First-principles data

compound	symmetry	case	observed	method	remark	result
FeCrO<sub>3</sub>	R-3, #148	at 600 K	-	r²SCAN+U	-	lattice contribution to the thermal conductivity parallel to a 7.5 W/m·K; κ<sub>ph</sub> ∥ b 7.5 W/m·K; lattice thermal conductivity along the c axis 7.2 W/m·K
K<sub>6</sub>MnSe<sub>4</sub>	P6<sub>3</sub>mc, #186	at 300 K	-	r²SCAN+rVV10	-	lattice contribution to the thermal conductivity parallel to a 0.96 W/m·K; κ<sub>ph</sub> ∥ b 0.96 W/m·K; lattice thermal conductivity along the c axis 1.0 W/m·K
24R-SiC	-	at 300 K	SiC (4H, P63mc): thermal conductivity 345 W/(m K) (single crystal, along c, 300 K, semi-insulating); SiC (6H, P63mc): thermal conductivity 4.9 W/(cm K) (single crystal, in the basal plane, 300 K, n-type, N impurity 1e17 per cm3, longitudinal heat flow)	r2SCAN	-	lattice contribution to the thermal conductivity parallel to a 410 W/m·K; κ<sub>ph</sub> ∥ b 410 W/m·K; lattice thermal conductivity along the c axis 310 W/m·K
AlMoO3	P21/m	at 600 K	-	r²SCAN+U	-	lattice thermal conductivity 13 W/m·K; isotopically pure lattice thermal conductivity 13 W/m·K; κ<sub>ph</sub> with boundary scattering for 100 nm grains 8.1 W/m·K; lattice thermal diffusivity α<sub>L</sub> 4.2 mm²/s; constant-volume heat capacity 3.14 MJ/(m³ K); heat-capacity-weighted relative anharmonic linewidth (% of phonon frequency) 2.1
MnZrSe<sub>4</sub>	C2/m, #12	at 300 K	-	r²SCAN+rVV10	metallic, and in good metals electrons carry most of the heat; the lattice part leaves out scattering by electrons, so may be too high	lattice thermal conductivity 4.2 W/m·K; isotopically pure lattice thermal conductivity 4.2 W/m·K; κ<sub>ph</sub> with boundary scattering for 100 nm grains 2.8 W/m·K; lattice thermal diffusivity α<sub>L</sub> 2.5 mm²/s; constant-volume heat capacity 1.68 MJ/(m³ K); heat-capacity-weighted relative anharmonic linewidth (% of phonon frequency) 2.4
Sm<sub>3</sub>NiAlS<sub>7</sub>	P6<sub>3</sub>, #173	at 600 K	-	r2SCAN	-	lattice thermal conductivity 1.0 W/m·K; isotopically pure lattice thermal conductivity 1.0 W/m·K; κ<sub>ph</sub> with boundary scattering for 100 nm grains 0.84 W/m·K; lattice thermal diffusivity α<sub>L</sub> 0.52 mm²/s; constant-volume heat capacity 1.91 MJ/(m³ K); heat-capacity-weighted relative anharmonic linewidth (% of phonon frequency) 4.6
V<sub>2</sub>O<sub>5</sub>	C2/m, #12	at 300 K	V2O5 (Pmmn): thermal conductivity 4.4 W/(m K) (298 K)	r²SCAN+rVV10	-	lattice contribution to the thermal conductivity parallel to a 6.8 W/m·K; κ<sub>ph</sub> ∥ b 12 W/m·K; lattice thermal conductivity along the c axis 3.9 W/m·K
NaMnF<sub>4</sub>	P2<sub>1</sub>/c, #14	at 300 K	-	r²SCAN+U	-	lattice contribution to the thermal conductivity parallel to a 2.0 W/m·K; κ<sub>ph</sub> ∥ b 2.7 W/m·K; lattice thermal conductivity along the c axis 3.1 W/m·K
BaSrAg<sub>2</sub>As<sub>2</sub>	P-3m1, #164	at 300 K	-	r²SCAN+rVV10	-	lattice contribution to the thermal conductivity parallel to a 3.1 W/m·K; κ<sub>ph</sub> ∥ b 3.1 W/m·K; lattice thermal conductivity along the c axis 2.1 W/m·K
sillimanite (Al<sub>2</sub>SiO<sub>5</sub>)	Pnma, #62	at 600 K	-	r2SCAN	-	lattice thermal conductivity 8.9 W/m·K; isotopically pure lattice thermal conductivity 9.0 W/m·K; κ<sub>ph</sub> with boundary scattering for 100 nm grains 6.9 W/m·K; lattice thermal diffusivity α<sub>L</sub> 2.6 mm²/s; constant-volume heat capacity 3.43 MJ/(m³ K); heat-capacity-weighted relative anharmonic linewidth (% of phonon frequency) 2.0
BaSnTeO<sub>6</sub>	P312, #149	at 300 K	-	r2SCAN	-	lattice thermal conductivity 6.7 W/m·K; isotopically pure lattice thermal conductivity 6.8 W/m·K; κ<sub>ph</sub> with boundary scattering for 100 nm grains 4.7 W/m·K; lattice thermal diffusivity α<sub>L</sub> 3.4 mm²/s; constant-volume heat capacity 1.96 MJ/(m³ K); heat-capacity-weighted relative anharmonic linewidth (% of phonon frequency) 1.0
CuPt<sub>2</sub>F<sub>12</sub>	P-1, #2	at 300 K	-	r²SCAN+rVV10	-	lattice thermal conductivity 2.1 W/m·K; isotopically pure lattice thermal conductivity 2.1 W/m·K; κ<sub>ph</sub> with boundary scattering for 100 nm grains 1.7 W/m·K; lattice thermal diffusivity α<sub>L</sub> 0.75 mm²/s; constant-volume heat capacity 2.82 MJ/(m³ K); heat-capacity-weighted relative anharmonic linewidth (% of phonon frequency) 3.0